formula & symmetry & theory & result \\
\hline
In (indium) & Pm-3n & PET-MAD-S 1.6 (machine-learned potential) & unit cell volume (8 atoms) 214.3 Å³; volume per atom 26.79 Å³ \\
LiBaPdH3 & P63/mmc & DFT-PBEsol & unit cell volume 170.4 Å³; number of formula units Z 2 \\
Ba₂AgAuSb₂ & Pc & DFT-PBEsol & unit cell volume 364.6 Å³; number of atoms in the cell 12 \\
MgZr₃Zn₂NiAl₂ & Amm2 & DFT-HSE06 & unit cell volume (18 atoms) 311.9 Å³ \\
NiPt6Zn2 & I4/mmm & DFT-r2SCAN & unit cell volume (Z = 2) 257.4 Å³ \\
TiFe₃Co₈Al₄ & P4/mmm & DFT-r2SCAN & unit cell volume (Z = 1) 185.0 Å³ \\
BaGa₂As₂ & P2₁/c & DFT-r2SCAN & unit cell volume (Z = 4) 519.6 Å³ \\
Sr₂NiH₅ & I4mm & DFT-r2SCAN & unit cell volume (16 atoms) 206.4 Å³ \\
TaGa₂Al & I4/mmm & DFT-PBEsol & unit cell volume (8 atoms) 122.7 Å³ \\
TaTi₂RuO₈ & Pmmm & DFT-r2SCAN & unit cell volume (Z = 1) 130.9 Å³ \\
Ti₄Ta₂C₄Sb₃ & P-6m2 & DFT-r2SCAN & unit cell volume (Z = 1) 202.3 Å³ \\
MgCdZnSe₃ & Cm & SCAN+rVV10 & unit cell volume (Z = 2) 304.9 Å³; volume per atom 25.41 Å³ \\
BaSrRh₂Co₂As₄ & C222 & DFT-PBEsol & unit cell volume (20 atoms) 382.4 Å³; volume per atom 19.12 Å³ \\
NbBr5 & P-1 & optB86b-vdW & unit cell volume 367.0 Å³; number of formula units Z 2 \\
Mg₂Hg₃Zn₂S₇ & R3m & SevenNet-0 (machine-learned potential) & unit cell volume (hexagonal axes) 1003 Å³; number of formula units Z 3; volume per atom 23.89 Å³ \\
Cu₂InGaS₄ & I-4 & DFT-PBE & unit cell volume (16 atoms) 327.6 Å³ \\
Ca3SnTe4 & P4/mmm & r2SCAN+rVV10 & unit cell volume 256.3 Å³; number of atoms in the cell 8; volume per atom 32.04 Å³ \\
C₆H₁₈B₃Cl₆N₃Ge₃ & R3c & DFT (LDA) & unit cell volume (hexagonal axes, 234 atoms) 2803 Å³ \\
K₂OsRuF₁₂ & C2 & SevenNet-0 (machine-learned potential) & unit cell volume (32 atoms) 632.8 Å³ \\
CaMgNi4 & F-43m & HSEsol & unit cell volume (Z = 4) 325.8 Å³ \\
CsCl-type TiZn & - & DFT-PBEsol & unit cell volume (2 atoms) 29.71 Å³ \\
Ir₂S₃ (iridium(III) sulfide) & Pbcn & BLYP & unit cell volume 340.2 Å³; number of atoms in the cell 20; volume per atom 17.01 Å³ \\
Fe₂AlC & P6₃/mmc & DFT-r2SCAN & unit cell volume 84.08 Å³; number of atoms in the cell 8 \\
Ba₃SrSn₂O₈ & Amm2 & MACE-MPA-0 (machine-learned potential) & unit cell volume 465.3 Å³; number of formula units Z 2 \\